DFT results

r2SCAN+rVV10 gives the indium tin antimonide InSnSb (R3m) an EF-referenced center of mass of the occupied Sn 5p partial DOS of -3.37 eV, a per-atom electron population of the occupied Sb(5s) states of 1.6, an EF-referenced center of mass of the occupied Sb 5s partial DOS of -9.35 eV, a per-atom electron population of the occupied Sb(5p) states of 3.4 and an EF-referenced center of mass of the occupied Sb 5p partial DOS of -3.04 eV.
r2SCAN with spin–orbit coupling predicts that electron transport in magnesium cadmium selenide Mg₄CdSe₅ (P3m1) has a highest power factor normalised by the relaxation time at 300 K of 1.6 ×10¹⁰ W/(m K² s), a highest power factor normalised by the relaxation time at 600 K of 3.2 ×10¹⁰ W/(m K² s) and a highest power factor normalised by the relaxation time at 900 K of 4.5 ×10¹⁰ W/(m K² s).
r2SCAN gives TiPt₃Cu₂ intermetallic (Cmmm) a real part ε1 of the complex permittivity for 633 nm light of 9.8 and an imaginary permittivity ε″ at 633 nm of 28.
r2SCAN predicts that a vacancy of Hf next to a vacancy of O in monoclinic HfO2 (P21/c) has a metastable (−1/−2) CTL above the VBM of 0.73 eV.
r2SCAN gives Y₃Co₂Cu intermetallic (P4/mmm) a maximum spin moment within an atomic sphere of 1.43 Bohr magnetons.
r2SCAN+rVV10 gives the C(0001) (P6₃/mmc)/CsPbF₃(110) (Pm3̄m) interface (remark: this method failed a lab check: work of separation) a work per unit area to separate the interface into two free surfaces of 0.24 J m-2.
r2SCAN+U gives the calcium tungsten oxide Ca₂W₃O₈ (Cm) a b-axis hole effective mass of 1.3 m0, an effective mass of holes at 7° to the c-axis of 5.7 m0 and an effective mass of holes at 7° to the bc-plane normal of 49 m0.
r2SCAN predicts that Mg₂PtZn₆ intermetallic (P3̄m1) has a per-atom electron population of the occupied Pt(5d) states of 9.4, an EF-referenced center of mass of the occupied Pt 5d partial DOS of -3.68 eV, a per-atom electron population of the occupied Zn(3d) states of 10 and an EF-referenced center of mass of the occupied Zn 3d partial DOS of -7.71 eV.
SCAN+rVV10 predicts that the iron cobalt silicide FeCoSi (Pnma) has an average DOS within approximately ±0.4 eV of the Fermi level of 0.679 states/eV per atom, a spin polarization near the Fermi level of -47.55 % and a maximum spin magnetic moment on a single atom of 2.266 Bohr magnetons.
HSE06 predicts that the sodium barium plutonium chloride Na₂BaPuCl₈ (P2/m) has a calculated energy band gap of 1.52 eV.
HSE06 gives Al substituting for Mg (site 1 of 3) in SrMg6Ga2 (P4/mmm) (1 in 24) an average DOS within approximately ±0.4 eV of the Fermi level of 0.327 states/eV per atom.
r2SCAN gives NdCrO₄Cl (C2/m) a hole mass parallel to the c-axis of 0.56 m0.